With r²SCAN, we obtain for tetragonal CrNiPt14 (space group P4/mmm) a ΔE_hull of 10 meV/atom, a crystal binding energy relative to isolated atoms of 5.59 eV atom⁻¹, a total density of states (TDOS) at EF of 1.35 per eV per atom, a γ_bare of 50.7 mJ/(mol K²), a volumetric mass density of 19.76 g/cc and a formation energy with SOC of -0.103 eV atom⁻¹.
With r²SCAN, we obtain for orthorhombic Zr3NiIr2Zn2Al (space group Amm2) a ΔE_hull of 30 meV/atom, a crystal binding energy relative to isolated atoms of 5.46 eV atom⁻¹, a total density of states (TDOS) at EF of 0.75 per eV per atom, a γ_bare of 16.02 mJ/(mol K²), a volumetric mass density of 9.72 g/cc and a formation energy with SOC of -0.736 eV atom⁻¹.
Calculations on tetragonal WFeRhPt (space group I-4m2) with r²SCAN yield a ΔE_hull of 34 meV/atom, a crystal binding energy relative to isolated atoms of 6.17 eV atom⁻¹, a total density of states (TDOS) at EF of 0.41 per eV per atom, a γ_bare of 3.88 mJ/(mol K²), a volumetric mass density of 15.83 g/cc and a formation energy with SOC of -0.229 eV atom⁻¹.
With r²SCAN, we obtain for hexagonal Ta2AuAl3 (space group P63/mmc) a ΔE_hull of 0.0 meV/atom, a crystal binding energy relative to isolated atoms of 5.45 eV atom⁻¹, a total density of states (TDOS) at EF of 0.21 per eV per atom, a γ_bare of 2.94 mJ/(mol K²), a volumetric mass density of 11.24 g/cc and a formation energy with SOC of -0.449 eV atom⁻¹.
Calculations on glassy silicon aluminum oxynitride (Si0.53Al0.47O1.177N0.392) with r2SCAN+rVV10 (remark: a learned potential made the glass) yield a S_vib(300 K) of 1.52 k_B per atom and an E_ZPE of 100 meV/atom.
Calculations on hexagonal La2O3 (space group P-3m1) with r²SCAN yield a S_vib(50 K) of 12.0 J/(mol K), a S_vib(100 K) of 39.0 J/(mol K), a S_vib(200 K) of 91.5 J/(mol K), a S_vib(298 K) of 132.0 J/(mol K), a S_vib(600 K) of 212.0 J/(mol K) and a S_vib(1000 K) of 274.5 J/(mol K). When it is measured, the standard entropy is 127.3 J/(mol K) (hexagonal, 298.15 K).
With r²SCAN, we obtain for orthorhombic Sr2NiAgAs4 (space group Amm2) a ΔE_hull of 87 meV/atom, a crystal binding energy relative to isolated atoms of 3.52 eV atom⁻¹, a total density of states (TDOS) at EF of 0.46 per eV per atom, a γ_bare of 8.72 mJ/(mol K²) and a volumetric mass density of 6.11 g/cc.
Calculations on orthorhombic Zr2RhPt (space group Amm2) with r²SCAN yield a ΔE_hull of 11 meV/atom, a crystal binding energy relative to isolated atoms of 6.65 eV atom⁻¹, a total density of states (TDOS) at EF of 0.73 per eV per atom, a γ_bare of 6.88 mJ/(mol K²), a volumetric mass density of 10.7 g/cc and a formation energy with SOC of -1.025 eV atom⁻¹.
Calculations on tetragonal Zn2SnSiAs4 (space group I-4) with harmonic phonons in HSE06 (as a correction to r2SCAN's) yield a S_vib (298 K, HSE06) of 261.6 J/(mol K), a heat capacity at 298 K in the harmonic approximation (HSE06) of 184.0 J/(mol K), an upper-to-lower edge frequency ratio of the lowest phonon band gap (HSE06, 1 if no gap) of 1.47, a highest zone-centre mode wavenumber from HSE06 neglecting LO/TO splitting of 386 cm^-1, a frequency of the most unstable phonon mode in HSE06 (negative, or 0 if all modes are stable) of 0 cm^-1 and a minimum Γ-point optical mode frequency with the HSE06 hybrid functional (imaginary modes negative) of 72 cm^-1.
Calculations on monoclinic Ba5Ru2O9(O2) (space group C2/c) with r²SCAN yield a S_vib(50 K) of 58 J/(mol K), a S_vib(100 K) of 166 J/(mol K), a S_vib(200 K) of 349 J/(mol K), a S_vib(298 K) of 488 J/(mol K), a S_vib(600 K) of 769 J/(mol K) and a S_vib(1000 K) of 990 J/(mol K).
Calculations on vacancy-ordered double perovskite Rb2TeCl6 (space group Fm-3m) with r2SCAN+rVV10 yield a Cv (T = 50 K) of 115.2 J/(mol K), a Cv (T = 100 K) of 171.9 J/(mol K), a Cv (T = 200 K) of 206.1 J/(mol K), a Cv (T = 298 K) of 216.0 J/(mol K), a Cv (T = 600 K) of 222.3 J/(mol K) and a Cv (T = 1000 K) of 224.1 J/(mol K).
Calculations on rhombohedral Zn2Ga6Al (space group R3) with r²SCAN yield a ΔE_hull of 109 meV/atom, a crystal binding energy relative to isolated atoms of 2.51 eV atom⁻¹, a total density of states (TDOS) at EF of 0.35 per eV per atom, a γ_bare of 7.38 mJ/(mol K²) and a volumetric mass density of 5.96 g/cc.